Computed values

When AgAuBaS2 (Cmme, #67) is calculated with optPBE-vdW, the conventional cell volume (20 atoms) is 477.0 Å³.
We ran r2SCANh on CaMgN3Ta (Cc, #9) and found that its conventional cell volume (Z = 4) is 352.3 Å³.
We ran MACE-MPA-0 (machine-learned potential) on CrNi5Zn4 (P4/mmm, #123) and found that its unit cell volume (Z = 1) is 119.5 Å³.
When InNiTi (Amm2, #38) is calculated with SevenNet-l3i5 (machine-learned potential), the unit cell volume is 410.6 Å³, the number of formula units Z is 8 and the volume per atom is 17.11 Å³.
When Bi3S6Sc (Pnnm, #58) is calculated with HSE06, the volume of the conventional unit cell (Z = 4) is 1014 Å³.
When AsGaIn2Sb2 (P3m1, #156) is calculated with PBE, the cell volume is 192.2 Å³ and the number of formula units Z is 1.
We ran HSE06 on CdPb3Se3Te (R3m, #160) and found that its volume of the unit cell (hexagonal axes, 24 atoms) is 692.5 Å³.
When AlO3Ru (Pm-3m, #221) is calculated with revTPSS, the volume of the conventional unit cell is 57.35 Å³ and the number of atoms in the cell is 5.
We ran PBEsol on As2Hf2Se (P-3m1, #164) and found that its cell volume (Z = 1) is 106.8 Å³ and its volume per atom is 21.36 Å³.
When Al3As3GaP (Cm, #8) is calculated with PET-MAD-S 1.6 (machine-learned potential), the conventional cell volume is 356.4 Å³ and the number of formula units Z is 2.
When Rh4CuAl5 (P-6m2) is calculated with PBEsol, the volume of the unit cell (10 atoms) is 137.9 Å³ and the volume per atom is 13.79 Å³.
When S3SeVW (P3m1, #156) is calculated with HSE06+D3(BJ), the cell volume V is 205.0 Å³ and the number of atoms in the cell is 12.
When KLi2LuSb2 (P-3m1, #164) is calculated with PBEsol, the unit cell volume (Z = 1) is 155.7 Å³.
When Ga2ScTi2 (P4/mbm, #127) is calculated with r2SCAN, the unit cell volume (Z = 2) is 177.6 Å³ and the volume per atom is 17.76 Å³.
We ran r2SCAN+D3(BJ)-ATM on Ag4BiIn (F-43m, #216) and found that its unit cell volume is 494.1 Å³ and its number of formula units Z is 4.
When F6NbScSn2 (Amm2, #38) is calculated with r2SCAN+rVV10, the conventional cell volume (Z = 2) is 315.0 Å³.